According to r²SCAN with HSE06 band edges, the point defect Hᵢ in monoclinic Ti₂Ir₂BiAs (titanium iridium bismuth arsenide) (Pm) (in the growth environment that most promotes this defect) has a formation energy (EF = Eg/2) of 1.41 eV.
According to r²SCAN with HSE06 band edges, the point defect N_{O} in cubic MgCd₃O₄ (magnesium cadmium oxide) (P-43m) (in the growth environment that most promotes this defect) has a formation energy (EF = Eg/2) of 3.35 eV.
At the r²SCAN+rVV10 with HSE06 band edges level, B vacancy in RbBSe3 (P21/c) (in the growth that favours it most) (remark: further charges may be stable) shows a formation energy (EF = Eg/2) of 0.98 eV.
At the r²SCAN with HSE06 band edges level, the point defect C_{N} in cubic Li₃AlN₂ (lithium aluminum nitride) (Ia-3) (24d (0.22, 0, 0.25), at the defect's most favourable chemical potentials) shows a formation energy (EF = Eg/2) of 1.84 eV.
At the r²SCAN with HSE06 band edges level, the point defect Li_{Sr} in α-Sr₃P₂O₈ (R-3m) (growth environment most conducive to this defect, lattice site 6c (0, 0, 0.21)) (remark: further charges may be stable) shows a formation energy (EF = Eg/2) of -0.80 eV.
At the r²SCAN with HSE06 band edges level, the point defect Hᵢ in gamma-Si₃N₄ (in the growth environment that most promotes this defect) shows a formation energy (EF = Eg/2) of 2.58 eV.
At the r²SCAN with HSE06 band edges level, the point defect Mg_{Cu} in wittichenite Cu₃BiS₃ (4a (0.06, 0.17, 0.6), allowed μi giving the lowest defect ΔHf) shows a formation energy (EF = Eg/2) of 0.87 eV.
According to r²SCAN with HSE06 band edges, the point defect Ba_{Si} in 3C-SiC (in the growth environment that most promotes this defect) has a formation energy (EF = Eg/2) of 9.63 eV.